Q: What does DFT (r2SCAN) give for Al2 C1 N1 Y6 (Fm-3m, no. 225)?
A: The Re(ε) at 633 nm is 8.7 and the absorptive part ε_2 of the complex permittivity for 633 nm light is 24.

Q: What does DFT (PBEsol) give for an indium substitutional on palladium in Mo1 Pd2 (I4/mmm, no. 139) (1 out of 18)?
A: The substitutional energy is 0.03 eV.